{"compound": "ScFeAl5 intermetallic", "space_group": "P4/mmm", "method": "DFT-r2SCAN", "ρ_calc [g/cm^3]": 3.43, "formation energy with respect to competing phases [meV/atom]": 13, "cohesive energy of the solid [eV atom⁻¹]": 4.18, "density of states at the Fermi level [per eV per atom]": 0.30}
{"compound": "Zr6ReBi2 intermetallic", "space_group": "P-62m", "method": "DFT-r2SCAN", "remark": "the magnetic order is undecided", "maximum atomic magnetic moment μ_max [Bohr magnetons]": 0.09, "spontaneous magnetization [T]": 0.03, "spin polarization ratio at the Fermi energy (absolute value) [%]": 12, "FM stabilisation energy against the most favourable competing order [meV per magnetic atom]": 2}
{"compound": "HgGa2Se2", "space_group": "P-3m1", "method": "r2SCAN+rVV10", "enthalpy of formation [eV atom⁻¹]": -0.46}
{"compound": "UCuSn intermetallic", "space_group": "P6_3/mmc", "method": "DFT-PBE", "ρ_calc [g/cm^3]": 11.51, "formation energy with respect to competing phases [meV/atom]": 23, "cohesive energy of the solid [eV atom⁻¹]": 4.37, "density of states at the Fermi level [per eV per atom]": 1.24}
{"compound": "Cu2O", "space_group": "Pn-3m", "system": "+1% uniaxial strain along [001]", "method": "HSE03", "theoretical band gap [eV]": 1.81, "experiment": "unstrained Cu2O (Pn-3m): band gap 2.17 eV (0 K, direct)"}
{"compound": "HfONH", "space_group": "Pnma", "method": "DFT-HSE06", "theoretical band gap [eV]": 4.34}
{"compound": "LiZnF3", "space_group": "R3c", "method": "r2SCAN, averaged at 300 K", "direction-averaged hole mass [m_0]": 2.99}
{"compound": "Y5Pt3 intermetallic", "space_group": "P4/ncc", "method": "DFT-r2SCAN", "theoretical band gap [eV]": 0.00}
{"compound": "tungsten molybdenum carbide (W2MoC3)", "space_group": "P-6m2", "method": "SevenNet-0 (machine-learned potential)", "lowest ω_opt(Γ) (< 0 if imaginary) [cm⁻¹]": 82.98}
{"compound": "GdOI", "space_group": "P4/nmm", "method": "r2SCAN+rVV10", "volume per atom [Å3/atom]": 24.1}
{"compound": "Cs2SiP2", "space_group": "Ibam", "method": "r2SCAN+rVV10", "ρ_calc [g/cm^3]": 3.65, "formation energy with respect to competing phases [meV/atom]": -110, "cohesive energy of the solid [eV atom⁻¹]": 3.34}
{"compound": "BeZnS2", "space_group": "P63mc", "method": "PET-OMat-S (machine-learned potential)", "lowest ω_opt(Γ) (< 0 if imaginary) [cm⁻¹]": 65.00, "lattice thermal conductivity (κxx + κyy + κzz)/3 at 300 K [W/m-K]": 22.69, "lattice thermal conductivity perpendicular to the c axis at 300 K [W/m-K]": 24.97, "lattice thermal conductivity parallel to c (300 K) [W/m-K]": 18.12, "average κL at 300 K (isotopically pure) [W/m-K]": 24.16}
{"compound": "NiCo(SeO3)2", "space_group": "P2_1/c", "method": "a study of an altermagnet's splitting in HSE06 (with r2SCAN's k-mesh correction)", "remark": "from a coarse k-mesh", "average altermagnetic splitting ⟨ΔE⟩ from HSE06 [eV]": 0.024}
{"compound": "Pd6As2Se11", "space_group": "P1", "method": "DFT-r2SCAN", "ρ_calc [g/cm^3]": 5.79, "cohesive energy of the solid [eV atom⁻¹]": 3.35}
{"compound": "TaRu2Al intermetallic", "space_group": "P4/mmm", "system": "Nb(Ta) center, 1 out of 8", "method": "DFT-PBE", "a-axis lattice constant [Å]": 3.117, "unit-cell parameter c [Å]": 6.096, "avg. dopant–NN distance (8 neighbors) [Å]": 2.699, "relative variation of the volume per atom [%]": -0.001}
{"compound": "PtGaAl intermetallic", "space_group": "P4/nmm", "method": "r2SCAN, for the best-conducting or the mean polarisation", "Epl of the lowest plasmon mode (best-conducting or average polarization) [eV]": 16.74}
{"compound": "wurtzite silicon carbide", "system": "ε_biax = -0.8% in the (0001) plane", "method": "revPBE+D3(BJ)", "theoretical smallest valence-to-conduction band gap at the same k-point [eV]": 4.128, "experiment": "unstrained SiC (cubic, F-43m): smallest direct gap 6.0 eV (300 K)"}
{"compound": "ErCoSi2", "space_group": "Cmcm", "method": "r2SCAN+rVV10", "ρ_calc [g/cm^3]": 7.51, "formation energy with respect to competing phases [meV/atom]": 6, "density of states at the Fermi level [per eV per atom]": 0.43}
{"compound": "dicobalt boride", "space_group": "I4/mcm", "method": "DFT-r2SCAN", "ρ_calc [g/cm^3]": 8.28, "formation energy with respect to competing phases [meV/atom]": 9, "cohesive energy of the solid [eV atom⁻¹]": 5.40, "density of states at the Fermi level [per eV per atom]": 0.41, "experiment": "density 8.05 g/cm³ (tetragonal)"}
{"compound": "lithium iodide", "space_group": "P6_3/mmc", "method": "DFT-PBEsol", "total energy with respect to the NaCl-type structure [meV/atom]": -0.86}
{"compound": "spinel LiCrGeO4", "space_group": "Imma", "system": "ion: Li, by: vacancy", "method": "the learned potential PET-OMat (on structures that it relaxed and DFT didn't)", "vacancy-mediated Li migration barrier (MLIP) [eV]": 0.30, "Em(V_Li) for 3D percolation (MLIP) [eV]": 0.66}
{"compound": "strontium copper oxide (SrCuO2)", "space_group": "Cmcm", "system": "(001) surface, 6.0 Å thin film", "method": "DFT-PBEsol", "density of electronic states g(E) within roughly 0.2 eV on either side of the Fermi level [states/eV per atom]": 0.729}
{"compound": "tantalum tungsten nitride (TaWN2)", "space_group": "P-6m2", "method": "PET-OMat-S (machine-learned potential)", "enthalpy of formation [eV atom⁻¹]": -0.69}
{"compound": "InAl2P3", "space_group": "I-4m2", "method": "DFT-PBEsol", "lowest ω_opt(Γ) (< 0 if imaginary) [cm⁻¹]": 84.54, "lattice thermal conductivity (κxx + κyy + κzz)/3 at 300 K [W/m-K]": 28.49, "lattice thermal conductivity perpendicular to the c axis at 300 K [W/m-K]": 33.45, "average κL at 300 K (isotopically pure) [W/m-K]": 28.55}